formula & space group & system & method & Sommerfeld coefficient [mJ/(mol K²)] \\
\hline
Ti2ZrMoC4 & R3m & (11-20) surface, 4.7 Å film & PBEsol+DMFT & 11.160 \\
Co$_3$Zn(110) surface & P4/mmm & 3.6 Å slab & PBEsol+DMFT & 145.64 \\
Fe$_2$HfSi$_2$(010) surface & Pbcm & 3.5 Å slab & PBEsol+DMFT & 29.725 \\
NbAu$_4$ & R$\bar{3}$m & - & PBEsol+DMFT & 5.940 \\
NbRuGe & P$\bar{6}$m2 & - & PBEsol+DMFT & 3.762 \\
Hf$_2$VS$_5$Te & P3m1 & at the lattice parameters of Hf$_2$TaS$_5$Te & PBEsol+DMFT & 51.165 \\
CaRu$_2$GeAs & I4mm & - & PBEsol+DMFT & 7.485 \\
Mn$_2$C & Pnnm & uniaxial strain ε = +1.6% along [010] & PBEsol+DMFT & 24.279 \\
MnFe5Co6 & Cmmm & - & PBEsol+DMFT & 146.0 \\
Hf$_2$Co$_6$B & - & (111) slab, roughly 9 angstroms thick, using the ordered phase's crystallographic axes, outermost cobalt atoms replaced by iron & PBEsol+DMFT & 128.61 \\
TaNi$_6$Sb & P4/mmm & - & PBEsol+DMFT & 23.336 \\
NiPd$_3$ & P4/nmm & - & PBEsol+DMFT & 40.36 \\